DFT results

| crystal | symmetry | case | functional | remark | result | expt. |
|---|---|---|---|---|---|---|
| tsumoite (BiTe) | - | - | r2SCAN+rVV10 | metallic, and in good metals electrons carry most of the heat | bulk over shear modulus 1.68; longitudinal sound speed 2.69 km/s; transverse sound speed 1.55 km/s; mean sound speed 1.72 km/s; Debye temperature 157 K; minimum lattice thermal conductivity 0.30 W/(m K) | - |
| NiAs-type SnCu | P63/mmc | -1% biaxial strain in the (0001) plane | HISS | without LO-TO splitting | top optical phonon 229 cm⁻¹ | - |
| amorphous (TiO2)0.592(Bi2O3)0.232(Nb2O5)0.176 | - | - | r2SCAN+rVV10 | a learned potential made the glass; this method failed its lab check; its conductivities tend to be low | Allen-Feldman thermal conductivity (100 K) 0.374 W/(m K); Allen-Feldman thermal conductivity (150 K) 0.531 W/(m K); Allen-Feldman thermal conductivity (200 K) 0.646 W/(m K); Allen-Feldman thermal conductivity (250 K) 0.729 W/(m K); Allen-Feldman thermal conductivity (400 K) 0.864 W/(m K); Allen-Feldman thermal conductivity (500 K) 0.906 W/(m K) | - |
| Ta3Sb/6H-SiC(0001) metal-semiconductor junction | - | - | r²SCAN | - | interface energy 1.72 J/m² | - |
| paramontroseite VO2 | Pnma, #62 | - | r²SCAN | - | energy of formation -2.57 eV per atom | V2O4 (P21/c): formation enthalpy -342 kcal/mol (298 K) |
| TiCuSn intermetallic | P6_3/mmc, #194 | - | r²SCAN | - | interband ε2 (0.5 eV) 42; interband ε2 (0.75 eV) 42; interband ε2 (1 eV) 32; interband ε2 (1.25 eV) 25; interband ε2 (1.5 eV) 19; interband ε2 (2 eV) 14 | - |
| HfRh2Fe intermetallic | P4/mmm, #123 | - | HSE12 | not the ground state; doubtful: the cell isn't fully relaxed | theoretical band gap 0.00 eV | - |
| Pb4GeS5 | I4, #79 | - | r2SCAN+rVV10 | - | electrons per atom (filled shells, Pb 6s) 1.9; band centre from the valence band top (filled shells, Pb 6s) -7.43 eV; electrons per atom (filled shells, Pb 6p) 1.5; electrons per atom (filled shells, Ge 4s) 1.9; band centre from the valence band top (filled shells, Ge 4s) -6.71 eV; electrons per atom (filled shells, Ge 4p) 1.8 | - |
| Y6SnSb2 | P-62m | - | r2SCAN+rVV10 | - | energy of formation -0.90 eV per atom | - |
| CaMg9Pd3 intermetallic | C2/m, #12 | - | r²SCAN | - | permittivity at 633 nm (ε1) -16; permittivity at 633 nm (ε2) 8.3 | - |
| Ba3SnO4 (barium tin oxide) | Pmn2_1, #31 | conduction electrons | r2SCAN with spin–orbit coupling | - | Seebeck coefficient at 600 K (doping 1e+18 per cm³) -660 μV/K; Seebeck coefficient at 600 K (doping 1e+19 per cm³) -463 μV/K; Seebeck coefficient at 600 K (doping 1e+20 per cm³) -272 μV/K; Seebeck coefficient at 600 K (doping 1e+21 per cm³) -110 μV/K | - |
| KAuF6 | R-3m | (01-12) surface, ending in F over 2 F | r²SCAN | - | outer atoms move out from slab middle (F) -0.02 Å | - |
| BaYPd4In2 intermetallic | P-6m2, #187 | - | r²SCAN | - | elastic constant (C11) 131 GPa; elastic constant (C12) 69.7 GPa; elastic constant (C13) 40.9 GPa; elastic constant (C33) 87.3 GPa; elastic constant (C44) 19.7 GPa | - |
| ordered CdSn0.5Si0.5P2 | I-4, #82 | point defect Sn_Si, under the most favorable growth conditions for the defect | r2SCAN with HSE06 band edges | - | formation energy with Fermi level at valence band top (charge +2) 0.70 eV; formation energy with Fermi level at valence band top (charge +1) 0.41 eV; formation energy with Fermi level at valence band top (charge 0) 0.19 eV | - |
| Na3POS3 | Cmc21 | - | r²SCAN | - | nearest neighbours (P–O) 1.53 Å; nearest neighbours (P–S) 2.04 Å; nearest neighbours (Na–O) 2.26 Å | - |
| amorphous Ge38Se62 | - | - | r2SCAN+rVV10 | a learned potential made the glass | density 4.409 g/cm³; Young's modulus 21.789 GPa; mean coordination 2.713; mean bond length 2.398 Å; formation energy -0.187 eV/atom | - |
| MgZnGeO4 | P4_122, #91 | - | r²SCAN | - | strongest Raman line 729 cm-1; strongest Raman line percent of area 41; strongest Raman line efficiency 45 ×10⁻⁹ per cm per sr; total Raman efficiency 110 ×10⁻⁹ per cm per sr; mean electronic permittivity 3.55 | - |
| In2Sc3AlN6 (indium scandium aluminum nitride) | Pm, #6 | - | GGA-PBEsol | - | bulk modulus 205 GPa | - |
| ordered Cd0.75Hg0.25S0.5Se0.5 | Pmm2, #25 | - | mBEEF | - | volume 27.6 Å³ per atom | - |
| Ba3AlAs3 (barium aluminum arsenide) | Cmce, #64 | - | PBEsol, with the gap widened to HSE06's | - | electronic permittivity with the gap widened to HSE06's 8.5; static permittivity with the gap widened to HSE06's 22.2 | - |
| LuWO4 (lutetium tungsten oxide) | P2/c, #13 | at a temperature of 300 K | r2SCAN+U | - | lattice thermal conductivity within one 100 nm grain (a) 4.9 W/(m K); lattice thermal conductivity within one 100 nm grain (b) 3.3 W/(m K); lattice thermal conductivity within one 100 nm grain (c) 5.0 W/(m K) | - |
| CoSn(BO3)2 | R-3, #148 | - | r2SCAN+U | - | isochoric specific heat at 298 K 0.524 J/(g K) | - |
| Y3Cu4In7 intermetallic | C2/m, #12 | - | r²SCAN | - | states at the Fermi level per eV per atom of its element (Y 4d) 0.64; states at the Fermi level per eV per atom of its element (Cu 3d) 0.077; states at the Fermi level per eV per atom of its element (In 5s) 0.028; states at the Fermi level per eV per atom of its element (In 5p) 0.22 | - |
| RbLaSe2 (rubidium lanthanum selenide) | R-3m, #166 | keeping the RbLaS2 lattice | LMBJ | - | theoretical band gap 3.06 eV | - |
| AgCu2Cl6 (silver copper chloride) | P-1, #2 | - | r2SCAN+rVV10 | - | electron mass (at 22° from [1−1−1]) 0.63 m_e; electron mass (at 15° from [101]) 2.0 m_e; electron mass (at 11° from [11−1]) 9.7 m_e | - |
| GaCr2O6 | P42/mnm | - | r2SCAN+U | - | wavelength (dip in reflectance) 550 nm; reflectance (dip in reflectance) 8 % | - |
| CsYVBr6 (cesium yttrium vanadium bromide) | P312, #149 | - | r2SCAN+U+rVV10 | - | Curie Weiss temperature 1.4 K | - |
| HfAg intermetallic | P4/nmm, #129 | - | PBEsol with spin–orbit coupling | - | resistivity at 300 K (a) 14 μΩ cm; resistivity at 300 K (c) 19 μΩ cm | - |
| BaAg2TiF8 (barium silver titanium fluoride) | P2/m, #10 | P = 2 GPa | GGA-PBEsol | - | volume 14.8 Å³ per atom | - |
| LiZr2N3 (lithium zirconium nitride) | Cmcm, #63 | - | r2SCAN's bands fitted to HSE06's (with spin-orbit coupling) | - | band gap of the bands used, in HSE06 with spin-orbit coupling 1.34 eV | - |
| C12H13N3O4S | P-1, #2 | - | r2SCAN+rVV10 | - | energy of formation -0.17 eV per atom | - |
| AgScO2(01-12) [R-3m] on top of calcium fluoride (111) [Fm-3m], lattice match 3 | - | - | r2SCAN+rVV10 | - | work of separation 0.793 J/m²; shortest distance across 2.15 Å; interface dipole 0.212 eV | - |